DFT results

In₂MnBr₆Cl₂ (C2/m, #12) was studied in r2SCAN+U+rVV10, where its Vzz at the Mn nucleus equals 0.25 ×10²¹ V/m², its EFG asymmetry parameter η at the Mn site equals 0.31, its absolute value of eQV_zz/h at the manganese nucleus equals 2.03 MHz, its highest Mn NQR frequency equals 0.597 MHz, its Vzz at the In nucleus equals -7.96 ×10²¹ V/m² and its EFG asymmetry parameter η at the In site equals 0.50. Within r²SCAN, YScZn2Sn2 (P63/mmc) is found to have a Vzz at the Zn nucleus of 0.75 ×10²¹ V/m², an EFG asymmetry parameter η at the Zn site of 0.00, an absolute value of eQV_zz/h at the zinc nucleus of 2.22 MHz, a highest Zn NQR frequency of 0.666 MHz, a Vzz at the Sn nucleus of -2.66 ×10²¹ V/m² and an EFG asymmetry parameter η at the Sn site of 0.00. PtNi₂Co (Pmm2, #25) was studied in r²SCAN, where its Vzz at the Co nucleus equals -4.18 ×10²¹ V/m², its absolute value of eQV_zz/h at the cobalt nucleus equals 42.4 MHz and its highest Co NQR frequency equals 9.07 MHz. Ti₃NiS₆ (R3̄, #148) was studied in r²SCAN, where its Vzz at the Ni nucleus equals 0.34 ×10²¹ V/m², its EFG asymmetry parameter η at the Ni site equals 0.00, its absolute value of eQV_zz/h at the nickel nucleus equals 1.32 MHz, its highest Ni NQR frequency equals 0.659 MHz, its Vzz at the S nucleus equals 3.88 ×10²¹ V/m² and its EFG asymmetry parameter η at the S site equals 0.22. Within r2SCAN+rVV10, Rb2CaEuBi2 (P-4m2) is found to have a Vzz at the Bi nucleus of -15.5 ×10²¹ V/m², an EFG asymmetry parameter η at the Bi site of 0.34, an absolute value of eQV_zz/h at the bismuth nucleus of 158 MHz and a highest Bi NQR frequency of 26.2 MHz. Al₂TaSc (Pmmm, #47) was studied in r²SCAN, where its Vzz at the Sc nucleus equals -3.98 ×10²¹ V/m², its EFG asymmetry parameter η at the Sc site equals 0.50, its absolute value of eQV_zz/h at the scandium nucleus equals 21.2 MHz, its highest Sc NQR frequency equals 4.42 MHz, its Vzz at the Ta nucleus equals -22.1 ×10²¹ V/m² and its EFG asymmetry parameter η at the Ta site equals 0.33. Pt₂Sc₂La₂O (I4/mmm, #139) was studied in r²SCAN, where its Vzz at the La nucleus equals -4.44 ×10²¹ V/m², its EFG asymmetry parameter η at the La site equals 0.00, its absolute value of eQV_zz/h at the lanthanum nucleus equals 22.1 MHz, its highest La NQR frequency equals 4.74 MHz, its Vzz at the Sc nucleus equals -1.90 ×10²¹ V/m² and its EFG asymmetry parameter η at the Sc site equals 0.96. Within r²SCAN, In₅Fe₂Hf₄ (P2/m, #10) is found to have a Vzz at the Fe nucleus of -4.10 ×10²¹ V/m² and an EFG asymmetry parameter η at the Fe site of 0.43.